crystal	space group	functional	result
Rb2AgFeF6	Fm-3m	GGA-PBE	volume of the conventional unit cell (40 atoms) 688.4 Å³
cubic Laves phase lanthanum dialuminide	-	GGA-PBEsol	cell volume 523.7 Å³; number of formula units Z 8
La2Rh2In3	C2/m	r²SCAN	volume of the unit cell (14 atoms) 328.3 Å³
Zn2SiO4	Fddd	r²SCAN	cell volume V (56 atoms) 593.6 Å³
BaCaBi	I4/mmm	r2SCAN+rVV10	cell volume V 466.3 Å³; number of atoms in the cell 12
LiEu2Al	P4/mmm	r2SCAN+rVV10	unit-cell volume 116.5 Å³; number of atoms in the cell 4
MgZn2O3	R3	rigid-ion Morse (force field)	unit cell volume (hexagonal axes) 423.8 Å³; number of atoms in the cell 36
KAlSe2	C2/c	PET-OMat-S (machine-learned potential)	unit cell volume (16 atoms) 503.0 Å³; volume per atom 31.44 Å³
Mg4TaVAs6	Cm	PET-OMAD-S (machine-learned potential)	cell volume V 611.3 Å³; number of formula units Z 2
InGaSSe	Pm	MACE-MPA-0+D3(BJ) (machine-learned potential)	volume of the conventional unit cell (16 atoms) 415.6 Å³
ZnCoCr4S8	F-43m	r²SCAN	unit cell volume (56 atoms) 985.6 Å³
PbGeCS	P3m1	PBE+D3	volume of the unit cell 83.32 Å³; number of formula units Z 1
TlSe-type InGaTe2	I4/mcm	HSE06	unit cell volume (16 atoms) 491.0 Å³; volume per atom 30.69 Å³
cesium tin bromide	Pbam	r2SCAN+rVV10	unit-cell volume (Z = 4) 772.0 Å³
Th5CoSb3	P63/mcm	r2SCAN+rVV10	cell volume (18 atoms) 495.9 Å³
cubic rubidium borohydride	F-43m	AM05	conventional cell volume 343.7 Å³; number of formula units Z 4